crystal, space group, theory, remark, result
rocksalt nickel(II) oxide, -, PBE, not the ground state; doubtful, cell volume V 75.72 Å³; number of formula units Z 4
LaYMn2Si2, P4mm, r2SCAN, -, cell volume V (Z = 1) 124.7 Å³; volume per atom 20.78 Å³
BaZrN₂, #129, r2SCAN, -, cell volume V (8 atoms) 146.2 Å³
Hg3Ga4Se9, C2, r²SCAN+rVV10, -, cell volume V 821.1 Å³; number of formula units Z 2